Computed values

Calculations on holes in Ta2Ba2O7 (Imma) with HSE06 + SOC yield a thermopower S with 1e+18 carriers/cm³ at 900 K of 787 uV/K, a thermopower S with 1e+19 carriers/cm³ at 900 K of 589 uV/K, a thermopower S with 1e+20 carriers/cm³ at 900 K of 391 uV/K and a thermopower S with 1e+21 carriers/cm³ at 900 K of 196 uV/K.
Calculations on holes in BaLaAuTe2Se (Cmcm) with HSE06 + SOC yield a thermopower S with 1e+18 carriers/cm³ at 900 K of 592 uV/K, a thermopower S with 1e+19 carriers/cm³ at 900 K of 396 uV/K, a thermopower S with 1e+20 carriers/cm³ at 900 K of 217 uV/K and a thermopower S with 1e+21 carriers/cm³ at 900 K of 87 uV/K.
Calculations on holes in VAgRb2S4 (Fddd) with HSE06 + SOC yield a thermopower S with 1e+18 carriers/cm³ at 900 K of 763 uV/K, a thermopower S with 1e+19 carriers/cm³ at 900 K of 564 uV/K, a thermopower S with 1e+20 carriers/cm³ at 900 K of 367 uV/K and a thermopower S with 1e+21 carriers/cm³ at 900 K of 179 uV/K.
With r²SCAN + SOC, we obtain for electrons in Al4As2O9 (Pbam) a thermopower S with 1e+18 carriers/cm³ at 900 K of -623 uV/K, a thermopower S with 1e+19 carriers/cm³ at 900 K of -426 uV/K, a thermopower S with 1e+20 carriers/cm³ at 900 K of -234 uV/K and a thermopower S with 1e+21 carriers/cm³ at 900 K of -88 uV/K.
With HSE06 + SOC, we obtain for conduction electrons in VAgF6 (C2/m) (remark: The electrons are so heavy that they may hop rather than move in bands, which the calculation assumes) a thermopower S with 1e+18 carriers/cm³ at 900 K of -875 uV/K, a thermopower S with 1e+19 carriers/cm³ at 900 K of -677 uV/K, a thermopower S with 1e+20 carriers/cm³ at 900 K of -478 uV/K and a thermopower S with 1e+21 carriers/cm³ at 900 K of -280 uV/K.
Calculations on conduction electrons in U2Rb2O7 (P21/c) with r²SCAN + SOC yield a thermopower S with 1e+18 carriers/cm³ at 900 K of -719 uV/K, a thermopower S with 1e+19 carriers/cm³ at 900 K of -522 uV/K, a thermopower S with 1e+20 carriers/cm³ at 900 K of -324 uV/K and a thermopower S with 1e+21 carriers/cm³ at 900 K of -133 uV/K.
With HSE06 + SOC, we obtain for holes in Ba9Ge4O (I4/m) a thermopower S with 1e+18 carriers/cm³ at 900 K of -188 uV/K, a thermopower S with 1e+20 carriers/cm³ at 900 K of 283 uV/K and a thermopower S with 1e+21 carriers/cm³ at 900 K of 158 uV/K.
Calculations on holes in LaBiOSe2 (P4/nmm) with HSE06 + SOC yield a thermopower S with 1e+18 carriers/cm³ at 900 K of -64 uV/K, a thermopower S with 1e+19 carriers/cm³ at 900 K of 128 uV/K, a thermopower S with 1e+20 carriers/cm³ at 900 K of 216 uV/K and a thermopower S with 1e+21 carriers/cm³ at 900 K of 113 uV/K.
Calculations on holes in HoNaSe2 (R-3m) with r²SCAN + SOC yield a thermopower S with 1e+18 carriers/cm³ at 900 K of 664 uV/K, a thermopower S with 1e+19 carriers/cm³ at 900 K of 467 uV/K, a thermopower S with 1e+20 carriers/cm³ at 900 K of 278 uV/K and a thermopower S with 1e+21 carriers/cm³ at 900 K of 121 uV/K.
Calculations on conduction electrons in GeAs2Te4 (R-3m) with r²SCAN + SOC (remark: The undoped crystal's own electrons and holes change the coefficient by 10 μV/K or more up to 10¹⁸ per cm³ at 300 K, up to 10¹⁹ at 600 K and up to 10²⁰ at 900 K, and the second set's often at heavier doping and lower temperature too. Those values hang on the gap, and on giving electrons and holes the same relaxation time. r2SCAN usually makes a gap too narrow. HSE06 gives these bands a gap of 0.31 eV) yield a thermopower S with 1e+20 carriers/cm³ at 900 K of -187 uV/K and a thermopower S with 1e+21 carriers/cm³ at 900 K of -141 uV/K.
Calculations on conduction electrons in PbSb2O6-type CaSb2O6 (P-31m) with r²SCAN + SOC yield a thermopower S with 1e+18 carriers/cm³ at 900 K of -527 uV/K, a thermopower S with 1e+19 carriers/cm³ at 900 K of -331 uV/K and a thermopower S with 1e+20 carriers/cm³ at 900 K of -151 uV/K.
With HSE06 + SOC, we obtain for electrons in LaYCu2O4 (P-3m1) a thermopower S with 1e+18 carriers/cm³ at 900 K of -726 uV/K, a thermopower S with 1e+19 carriers/cm³ at 900 K of -528 uV/K, a thermopower S with 1e+20 carriers/cm³ at 900 K of -331 uV/K and a thermopower S with 1e+21 carriers/cm³ at 900 K of -144 uV/K.
Calculations on electrons in BaAl2Si2 (Pnma) with HSE06 + SOC yield a thermopower S with 1e+18 carriers/cm³ at 900 K of -11 uV/K, a thermopower S with 1e+19 carriers/cm³ at 900 K of -14 uV/K, a thermopower S with 1e+20 carriers/cm³ at 900 K of -40 uV/K and a thermopower S with 1e+21 carriers/cm³ at 900 K of -47 uV/K.
With r²SCAN + SOC, we obtain for conduction electrons in BeZnSe2 (Pmn21) a thermopower S with 1e+18 carriers/cm³ at 900 K of -676 uV/K, a thermopower S with 1e+19 carriers/cm³ at 900 K of -481 uV/K, a thermopower S with 1e+20 carriers/cm³ at 900 K of -304 uV/K and a thermopower S with 1e+21 carriers/cm³ at 900 K of -147 uV/K.
Calculations on electrons in LuYO2(O2) (Cm) with r²SCAN + SOC yield a thermopower S with 1e+18 carriers/cm³ at 900 K of -842 uV/K, a thermopower S with 1e+19 carriers/cm³ at 900 K of -644 uV/K, a thermopower S with 1e+20 carriers/cm³ at 900 K of -445 uV/K and a thermopower S with 1e+21 carriers/cm³ at 900 K of -245 uV/K.
With HSE06 + SOC, we obtain for holes in cristobalite-type BAsO4 a thermopower S with 1e+18 carriers/cm³ at 900 K of 889 uV/K, a thermopower S with 1e+19 carriers/cm³ at 900 K of 691 uV/K, a thermopower S with 1e+20 carriers/cm³ at 900 K of 493 uV/K and a thermopower S with 1e+21 carriers/cm³ at 900 K of 295 uV/K.